Reported measurements

Task: give the experimental result for Pr2Fe14B (average over Fe sites, for Fe).
Answer: ordered moment 2.6 μB

Task: give the experimental result for CrF2 (distorted rutile, for Cr).
Answer: ordered moment 4 μB